Computed values

crystal	space group	system	theory	remark	result
SrMg2WN4	Pmn21	at 600 K	DFT (r2SCAN)	-	κ_lat 4.4 W/(m·K); isotopically pure κph 4.5 W/(m·K); κ_lat (grain size 100 nm) 3.0 W/(m·K); lattice component of thermal diffusivity 1.7 mm²/s; isochoric heat capacity per unit volume 2.58 MJ/(m³ K); specific-heat-weighted anharmonic phonon linewidth in percent of frequency 3.0
SrCu₂Ge	P6₃/mmc, no. 194	-	DFT (r2SCAN)	-	11 component of the elastic stiffness tensor in Voigt notation 159 GPa; 12 component of the elastic stiffness tensor in Voigt notation 56.5 GPa; 13 component of the elastic stiffness tensor in Voigt notation 17.5 GPa; 33 component of the elastic stiffness tensor in Voigt notation 99.6 GPa; 44 component of the elastic stiffness tensor in Voigt notation 14.9 GPa
gallium nitride covered by a-Zr₀.₆Si₀.₄O₁.₇₁N₀.₁₉	-	-	dielectric-dependent PBE0	a learned potential made the glass	theoretical band gap of the dielectric 6.046 eV
RbGa₃	I4̄m2, no. 119	at 300 K	DFT (r2SCAN)	-	lattice thermal conductivity along the a axis 1.4 W/(m·K); b-axis lattice thermal conductivity 1.4 W/(m·K); lattice thermal conductivity along the c axis 1.7 W/(m·K)
K3Ce2YS6	C2/m	-	hybrid DFT (HSE06)	-	theoretical min. direct gap 2.96 eV
CaIn₂Cl₆	C2/c, no. 15	-	r2SCAN+rVV10	-	theoretical min. direct gap 3.82 eV
RhPdZnAl	P4mm, no. 99	-	hybrid DFT (HSE06)	doubtful: it includes the strain energy of another functional's geometry	formation energy from the elements -0.99 eV per atom
PbCd₅Te₅S	R3, no. 146	-	DFT (r2SCAN)	-	average electron effective mass 0.18 m_e
film of cesium fluoride (100) (Fm3̄m) on magnesium germanium phosphide (001) (I4̄2d)	-	-	r2SCAN+rVV10 with HSE06 band edges	-	valence band offset Ev(CsF) − Ev(MgGeP₂) -4.23 eV; conduction band offset Ec(CsF) − Ec(MgGeP₂) 1.03 eV
RbKPaCl₆	P3̄1c, no. 163	-	hybrid DFT (HSE06)	-	theoretical min. direct gap 3.48 eV
CeIrGe₃	I4mm, no. 107	-	DFT (r2SCAN)	-	PDOS(EF) of cerium 5d orbitals per eV per atom of Ce 0.18; PDOS(EF) of cerium 4f orbitals per eV per atom of Ce 0.41; PDOS(EF) of iridium 5d orbitals per eV per atom of Ir 0.23; PDOS(EF) of germanium 4s orbitals per eV per atom of Ge 0.029; PDOS(EF) of germanium 4p orbitals per eV per atom of Ge 0.15
chalcopyrite lithium gallium telluride	-	-	DFT (r2SCAN)	-	powder SHG coefficient 40.9 pm/V; maximum second-order NLO coefficient d for co-polarized fundamental and SH waves 55.8 pm/V; Miller's delta 0.225 pm/V
Cu₂CdSnTe₄	I4̄2m, no. 121	+2.4% biaxial strain in the (110) plane, other dimensions held	MACE-MPA-0 (machine-learned potential)	-	total energy per atom referenced to zero strain 10.21 meV per atom; half-trace of the in-plane stress tensor (compression negative) 2.067 GPa
ordered Rb₀.₂₅K₀.₅Li₀.₂₅Pb	Cmcm, no. 63	-	DFT (r2SCAN)	-	conduction-band effective mass along b 0.24 m_e; electron effective mass along the a axis 0.24 m_e; c-axis electron effective mass 0.51 m_e
Pd6AuSb	P-6m2	-	DFT (r2SCAN)	-	average QTAIM atomic volume of Pd 15.4 Å³; average QTAIM atomic volume of Au 17.4 Å³; average QTAIM atomic volume of Sb 16.9 Å³
C₈H₁₀F₃N₃O₃	P1̄, no. 2	-	r2SCAN+rVV10	-	electron occupation of the 2p subshell per carbon atom 2.3; centre of gravity of the occupied C 2p states with respect to the top of the valence band -5.68 eV; electron occupation of the 1s subshell per hydrogen atom 0.6; centre of gravity of the occupied H 1s states with respect to the top of the valence band -5.89 eV; electron occupation of the 2p subshell per oxygen atom 4.5; centre of gravity of the occupied O 2p states with respect to the top of the valence band -3.48 eV
ordered Sn₀.₈₇₅Si₀.₁₂₅	P4̄3m, no. 215	-	DFT (r2SCAN)	-	formation energy from the elements 0.06 eV per atom
Sr₂CaTeO₆	R3̄, no. 148	-	DFT (r2SCAN)	without LO-TO splitting	top zone-centre optical mode 746 cm⁻¹
K2TiSeS2	Cmcm	-	r2SCAN+rVV10 shifted to the HSE06 gap	-	energy at which direct absorption first reaches 10 per micrometre 2.16 eV; ideal PCE at 0.5 μm absorber thickness (direct transitions only) 24.4 %
K3TaO4	Fmm2	-	hybrid DFT (HSE06)	-	theoretical min. direct gap 5.71 eV; theoretical electronic band gap Eg with SOC included 5.59 eV; theoretical lowest direct energy gap with spin–orbit effects 5.71 eV
AuNi₈CuSn₂	P3m1, no. 156	-	DFT (PBEsol)	-	DOS near EF (about ±0.4 eV) 1.107 states/eV per atom
Pd2Hg	P-3m1	-	r2SCAN, intrinsic part, bands filled at 300 K	-	SHC for spin along the spin-current direction (r2SCAN) 46 ħ/e S/cm; r2SCAN SHC 400 ħ/e S/cm
HfZrNbPd	P4mm, no. 99	-	DFT (r2SCAN)	-	imaginary part of the interband dielectric function at 3 eV 11; imaginary part of the interband dielectric function at 5 eV 11
Ca₂BN₂H	Pnma, no. 62	at 300 K	DFT (r2SCAN)	-	median group speed of heat-carrying modes in the direction of poorest heat conduction 2.3 km/s; median lifetime of heat-carrying phonons along the direction of lowest thermal conductivity 5.8 ps
Ti3Pd4Cu2	C2/c	-	DFT (r2SCAN)	-	mean Bader effective charge QB of Ti 1.48 e; mean Bader effective charge QB of Pd -0.88 e; mean Bader effective charge QB of Cu -0.46 e
CdZnSe2	P-4m2	-	HSE06 with spin–orbit coupling	-	σaa/τ at zero doping and T = 900 K 9.7e-05 ×10¹⁸ per Ω m s; σcc/τ at zero doping and T = 900 K 9e-05 ×10¹⁸ per Ω m s
VSn₂	Fddd, no. 70	-	DFT (r2SCAN)	-	highest phonon frequency ω_max 270 cm⁻¹; mean vibrational frequency 139 cm⁻¹; Debye characteristic temperature from the first moment of the phonon spectrum 267 K; widest phononic band gap 12 cm⁻¹; ZPE 25.9 meV per atom; constant-volume specific heat (Cv, 298 K) 0.248 J/g·K
KYSe₂	P3̄m1, no. 164	-	DFT (PBEsol)	-	formation energy from the elements -1.74 eV per atom
ordered Mg₀.₈Cd₀.₂O	I4/m, no. 87	-	DFT (r2SCAN)	-	volume 10.2 A^3/atom
BaAsF5	Pbcm	-	DFT (r2SCAN)	without LO-TO splitting	top zone-centre optical mode 587 cm⁻¹
Hf₅Te₄	I4/m, no. 87	dilute-limit Ni incorporation	DFT (r2SCAN)	it replaces Hf	enthalpy of dissolution per solute atom at saturation 1.26 eV; volume change ΔV -7.8 Å³ per solute atom
U₂SOTe₂	P4̄m2, no. 115	1 + 1 superlattice	hybrid DFT (HSE06)	-	net magnetization 0.67 Bohr magnetons per atom